TaIr2Cu (No. 139) | DFT (r2SCAN) | DOS at the Fermi level 0.47 per eV per atom
Ra2PbO4 (No. 139) | DFT (r2SCAN) | vibrational contribution to the free energy at 50 K 39 meV per atom | vibrational contribution to the free energy at 100 K 35 meV per atom | vibrational contribution to the free energy at 200 K 15 meV per atom | vibrational contribution to the free energy at 298 K -14 meV per atom | vibrational contribution to the free energy at 600 K -144 meV per atom | vibrational contribution to the free energy at 1000 K -374 meV per atom